DFT results

Crystal & Space group & lab value & Functional & Result \\
\hline
BaNdAl3O7 & Cmm2 & - & r²SCAN, quasi-harmonic to first order, at constant pressure, with the electrons' part, if any & constant-pressure heat capacity Cp at room temperature computed with the r2SCAN functional 216 J/(mol K) \\
Cu3 Mn2 Pt3 & Pmmm & - & r2SCAN meta-GGA & energy above the convex hull 53 meV/atom; cohesive energy 4.80 eV/atom; density of states at the Fermi level 0.26 per eV per atom; Sommerfeld constant without mass enhancement 4.80 mJ/(mol K²); density ρ 13.39 g/cm³; formation energy with SOC -0.390 eV/atom \\
stage-2 LiC12 & - & Sommerfeld coefficient = 5.27 mJ/(mol K²) (low-temperature specific heat) & r²SCAN+rVV10 & energy above the convex hull 0.0 meV/atom; cohesive energy 7.26 eV/atom; density of states at the Fermi level 0.13 per eV per atom; Sommerfeld constant without mass enhancement 3.9 mJ/(mol K²); density ρ 2.28 g/cm³ \\
Ti6Ni2N & C2/m & - & PBEsol+DMFT & Sommerfeld coefficient 24.768 mJ/(mol K²) \\